DFT results

| Formula | Symmetry | Functional | D(EF) [per eV per atom] |
|---|---|---|---|
| Bi1 Ni1 Zn1 | #11 | r2SCAN | 0.32 |